EuTiF6 [Fm-3m] by r2SCAN meta-GGA → energy above the ground-state hull 6 meV/atom, cohesive energy 5.41 eV atom⁻¹, mass per unit volume 3.39 g/cc
InTiVBr6 [C2] by r2SCAN+U+rVV10 → energy above the ground-state hull 40 meV/atom, mass per unit volume 4.15 g/cc
C6N3S2F8 [P-1] by r2SCAN+rVV10 → energy above the ground-state hull 307 meV/atom, cohesive energy 4.66 eV atom⁻¹, mass per unit volume 2.30 g/cc
SrMoO3 [Ibam] by r2SCAN+U → energy above the ground-state hull 0.0 meV/atom, mass per unit volume 5.98 g/cc; vs observed: SrMoO3 (perovskite, Pm-3m): density 6.12 g/cm³ (from unit-cell volume)
PbBi2Po4 [R-3m] by r2SCAN+rVV10 → energy above the ground-state hull 0.0 meV/atom, cohesive energy 2.78 eV atom⁻¹, mass per unit volume 9.50 g/cc, formation energy per atom including spin-orbit coupling -0.119 eV atom⁻¹
SnGe2O6 [C2/c] by r2SCAN meta-GGA → energy above the ground-state hull 78 meV/atom, cohesive energy 4.88 eV atom⁻¹, mass per unit volume 5.00 g/cc, formation energy per atom including spin-orbit coupling -1.754 eV atom⁻¹
C10H9BrN2O3 [P-1] by r2SCAN+rVV10 → energy above the ground-state hull 301 meV/atom, cohesive energy 4.94 eV atom⁻¹, mass per unit volume 1.90 g/cc
Ba2Hf3O8 [C2/m] by r2SCAN meta-GGA → energy above the ground-state hull 104 meV/atom, cohesive energy 7.11 eV atom⁻¹, mass per unit volume 7.31 g/cc, formation energy per atom including spin-orbit coupling -3.582 eV atom⁻¹
Tl3DyBi2Se6 [C2/m] by r2SCAN+rVV10 (remark: 4f levels left out) → energy above the ground-state hull 3 meV/atom, mass per unit volume 7.91 g/cc, formation energy per atom including spin-orbit coupling -0.801 eV atom⁻¹
Ra3CeInS6 [R-3c] by r2SCAN+rVV10 → energy above the ground-state hull 0.0 meV/atom, cohesive energy 4.84 eV atom⁻¹, mass per unit volume 5.93 g/cc, formation energy per atom including spin-orbit coupling -2.065 eV atom⁻¹
FrSm(SeO4)2 [P-3] by r2SCAN meta-GGA (remark: 4f levels left out) → energy above the ground-state hull 0.0 meV/atom, mass per unit volume 4.47 g/cc, formation energy per atom including spin-orbit coupling -1.665 eV atom⁻¹
Tl2Hg3Br8 [C2/m] by r2SCAN+rVV10 → energy above the ground-state hull 46 meV/atom, cohesive energy 2.08 eV atom⁻¹, mass per unit volume 6.14 g/cc, formation energy per atom including spin-orbit coupling -0.608 eV atom⁻¹